Formula & Symmetry & Functional & Result \\
\hline
PdIrCe$_2$Ge$_4$ & Amm2 & r2SCAN & mean Bader basin volume V$_{Bader}$ of Ce 21.4 Å³; mean Bader basin volume V$_{Bader}$ of Ir 22.6 Å³; mean Bader basin volume V$_{Bader}$ of Pd 20.0 Å³; mean Bader basin volume V$_{Bader}$ of Ge 19.6 Å³ \\
Ra2SrSe3 & P-3m1 & r²SCAN+rVV10 & mean Bader basin volume V$_{Bader}$ of Ra 32.6 Å³; mean Bader basin volume V$_{Bader}$ of Sr 20.6 Å³; mean Bader basin volume V$_{Bader}$ of Se 43.9 Å³ \\
TiF4 & P-1 & r²SCAN+rVV10 & mean Bader basin volume V$_{Bader}$ of Ti 6.8 Å³; mean Bader basin volume V$_{Bader}$ of F 14.3 Å³ \\
MgCs$_2$S$_2$ & Ibam & r²SCAN+rVV10 & mean Bader basin volume V$_{Bader}$ of Cs 38.8 Å³; mean Bader basin volume V$_{Bader}$ of Mg 6.1 Å³; mean Bader basin volume V$_{Bader}$ of S 40.0 Å³ \\
Ga$_3$PtSc$_4$ & Pmm2 & r2SCAN & mean Bader basin volume V$_{Bader}$ of Sc 12.1 Å³; mean Bader basin volume V$_{Bader}$ of Pt 29.3 Å³; mean Bader basin volume V$_{Bader}$ of Ga 25.6 Å³ \\
ordered CaRuSn$_{0.5}$Si$_{0.5}$ & P4mm & r2SCAN & mean Bader basin volume V$_{Bader}$ of Ca 15.4 Å³; mean Bader basin volume V$_{Bader}$ of Ru 21.6 Å³; mean Bader basin volume V$_{Bader}$ of Sn 33.2 Å³; mean Bader basin volume V$_{Bader}$ of Si 24.7 Å³ \\
Cd$_2$RaSb$_2$ & P$\bar{3}$m1 & r²SCAN+rVV10 & mean Bader basin volume V$_{Bader}$ of Ra 33.4 Å³; mean Bader basin volume V$_{Bader}$ of Cd 25.4 Å³; mean Bader basin volume V$_{Bader}$ of Sb 41.5 Å³ \\
Ga3Sn & Cmcm & r2SCAN & mean Bader basin volume V$_{Bader}$ of Ga 19.2 Å³; mean Bader basin volume V$_{Bader}$ of Sn 24.6 Å³ \\
AlBiCa$_2$O$_6$ & P2$_1$/c & r2SCAN & mean Bader basin volume V$_{Bader}$ of Ca 11.3 Å³; mean Bader basin volume V$_{Bader}$ of Bi 12.0 Å³; mean Bader basin volume V$_{Bader}$ of Al 3.3 Å³; mean Bader basin volume V$_{Bader}$ of O 13.2 Å³ \\
Al$_2$Ir$_2$La & P4/nmm & r2SCAN & mean Bader basin volume V$_{Bader}$ of La 20.5 Å³; mean Bader basin volume V$_{Bader}$ of Ir 30.3 Å³; mean Bader basin volume V$_{Bader}$ of Al 6.7 Å³ \\
Hf$_5$Mg & P$\bar{6}$2m & r2SCAN & mean Bader basin volume V$_{Bader}$ of Mg 6.3 Å³; mean Bader basin volume V$_{Bader}$ of Hf 25.2 Å³ \\
Am$_2$PuO$_6$ & P$\bar{3}$m1 & r²SCAN+U & mean Bader basin volume V$_{Bader}$ of Pu 15.1 Å³; mean Bader basin volume V$_{Bader}$ of Am 15.2 Å³; mean Bader basin volume V$_{Bader}$ of O 12.0 Å³ \\
IrFeLaO$_6$ & P312 & r²SCAN+U & mean Bader basin volume V$_{Bader}$ of La 19.2 Å³; mean Bader basin volume V$_{Bader}$ of Fe 7.5 Å³; mean Bader basin volume V$_{Bader}$ of Ir 10.6 Å³; mean Bader basin volume V$_{Bader}$ of O 13.8 Å³ \\
AlCo$_3$ & Pm$\bar{3}$m & r2SCAN & mean Bader basin volume V$_{Bader}$ of Co 13.5 Å³; mean Bader basin volume V$_{Bader}$ of Al 5.7 Å³ \\
Zr$_5$K$_4$O$_{12}$ & P$\bar{3}$m1 & r2SCAN & mean Bader basin volume V$_{Bader}$ of K 18.1 Å³; mean Bader basin volume V$_{Bader}$ of Zr 10.7 Å³; mean Bader basin volume V$_{Bader}$ of O 15.2 Å³ \\
Al$_3$V$_4$Ti$_2$N$_3$ & C2/c & r2SCAN & mean Bader basin volume V$_{Bader}$ of Ti 9.7 Å³; mean Bader basin volume V$_{Bader}$ of V 10.9 Å³; mean Bader basin volume V$_{Bader}$ of Al 17.3 Å³; mean Bader basin volume V$_{Bader}$ of N 10.0 Å³ \\
InRhNiNb & F$\bar{4}$3m & r2SCAN & mean Bader basin volume V$_{Bader}$ of Nb 14.0 Å³; mean Bader basin volume V$_{Bader}$ of Ni 13.7 Å³; mean Bader basin volume V$_{Bader}$ of Rh 18.5 Å³; mean Bader basin volume V$_{Bader}$ of In 15.8 Å³ \\
RhBa & R$\bar{3}$m & r²SCAN+rVV10 & mean Bader basin volume V$_{Bader}$ of Ba 44.8 Å³; mean Bader basin volume V$_{Bader}$ of Rh 25.7 Å³ \\
HfAuSi & C2/m & r2SCAN & mean Bader basin volume V$_{Bader}$ of Hf 14.2 Å³; mean Bader basin volume V$_{Bader}$ of Au 21.3 Å³; mean Bader basin volume V$_{Bader}$ of Si 15.5 Å³ \\
RuZrGe$_2$ & Pbam & r2SCAN & mean Bader basin volume V$_{Bader}$ of Zr 14.1 Å³; mean Bader basin volume V$_{Bader}$ of Ru 17.2 Å³; mean Bader basin volume V$_{Bader}$ of Ge 17.1 Å³ \\
ordered Cs$_{0.5}$K$_{0.5}$FeI$_4$ & C2/m & r²SCAN+U+rVV10 & mean Bader basin volume V$_{Bader}$ of Cs 41.8 Å³; mean Bader basin volume V$_{Bader}$ of K 25.8 Å³; mean Bader basin volume V$_{Bader}$ of Fe 14.0 Å³; mean Bader basin volume V$_{Bader}$ of I 54.3 Å³ \\
Al$_5$Cu & P4/mmm & r2SCAN & mean Bader basin volume V$_{Bader}$ of Cu 17.5 Å³; mean Bader basin volume V$_{Bader}$ of Al 14.5 Å³ \\
RuBiO$_5$ & P1 & r²SCAN+rVV10 & mean Bader basin volume V$_{Bader}$ of Bi 18.3 Å³; mean Bader basin volume V$_{Bader}$ of Ru 10.7 Å³; mean Bader basin volume V$_{Bader}$ of O 15.4 Å³ \\
Cs3RbMg2Br8 & P-3m1 & r²SCAN+rVV10 & mean Bader basin volume V$_{Bader}$ of Cs 43.7 Å³; mean Bader basin volume V$_{Bader}$ of Rb 25.9 Å³; mean Bader basin volume V$_{Bader}$ of Mg 6.3 Å³; mean Bader basin volume V$_{Bader}$ of Br 48.6 Å³ \\